At the r²SCAN+rVV10 level, BaAg2Te2 (space group P-1) shows a m<sub>h</sub>* (23° from b*) of 0.42 m_0, a hole effective mass at 20 degrees from the crystallographic c direction of 1.1 m_0 and an effective mass of holes at 15° to the a-axis of 1.1 m_0.